Calculated properties

Li2PtF6 in P42/mnm, at 300 K by r²SCAN -> κL along a 3.3 W/m·K, lattice thermal conductivity κl in the b direction 3.3 W/m·K, LTC along the c-axis 3.0 W/m·K